DFT results

We ran r²SCAN on ordered Mg₀.₅Zn₄.₅Ag (space group P6/mmm, hexagonal) and found that its mean Bader basin volume (Mg) is 6.4 Å³, its mean Bader basin volume (Ag) is 17.5 Å³ and its mean Bader basin volume (Zn) is 16.1 Å³.
When Sr₄CaMg₂ (space group R3̄m, rhombohedral) is calculated with r²SCAN, the mean Bader basin volume (Sr) is 32.8 Å³, the mean Bader basin volume (Ca) is 24.3 Å³ and the mean Bader basin volume (Mg) is 72.4 Å³.
We ran r²SCAN on RhRuO₄ (space group I4₁md, tetragonal) and found that its mean Bader basin volume (Rh) is 10.9 Å³, its mean Bader basin volume (Ru) is 10.4 Å³ and its mean Bader basin volume (O) is 10.3 Å³.
When Th2OsZn (space group P21/m) is calculated with r²SCAN, the mean Bader basin volume (Th) is 24.6 Å³, the mean Bader basin volume (Os) is 27.9 Å³ and the mean Bader basin volume (Zn) is 20.7 Å³.
When Ag₂In₆Sn (space group C2/m, monoclinic) is calculated with r²SCAN, the mean Bader basin volume (Ag) is 21.7 Å³, the mean Bader basin volume (In) is 26.2 Å³ and the mean Bader basin volume (Sn) is 31.2 Å³.
We ran r²SCAN on ZrAsSe (space group P4/nmm, tetragonal) and found that its mean Bader basin volume (Zr) is 13.8 Å³, its mean Bader basin volume (As) is 20.0 Å³ and its mean Bader basin volume (Se) is 25.8 Å³.
When Sc₈MnZn₂ (space group C2/m, monoclinic) is calculated with r²SCAN, the mean Bader basin volume (Sc) is 15.4 Å³, the mean Bader basin volume (Mn) is 41.9 Å³ and the mean Bader basin volume (Zn) is 35.2 Å³.
We ran r²SCAN on Hf₆IrAl₂ (space group P6̄2m, hexagonal) and found that its mean Bader basin volume (Hf) is 17.9 Å³, its mean Bader basin volume (Ir) is 26.6 Å³ and its mean Bader basin volume (Al) is 23.2 Å³.